Ba5Zn2(BO3)4F2 (C2/c), electrons; HSE06 with spin–orbit coupling; Seebeck coefficient α for a doping density of 1e+18/cm³ at 300 K -419 uV/K; Seebeck coefficient α for a doping density of 1e+19/cm³ at 300 K -227 uV/K; Seebeck coefficient α for a doping density of 1e+20/cm³ at 300 K -76 uV/K
pseudowollastonite-type BaGeO3 (C2/c), valence-band holes; HSE06 with spin–orbit coupling (remark: The holes are so heavy that they may hop rather than move in bands, which the calculation assumes); Seebeck coefficient α for a doping density of 1e+18/cm³ at 300 K 745 uV/K; Seebeck coefficient α for a doping density of 1e+19/cm³ at 300 K 547 uV/K; Seebeck coefficient α for a doping density of 1e+20/cm³ at 300 K 348 uV/K; Seebeck coefficient α for a doping density of 1e+21/cm³ at 300 K 154 uV/K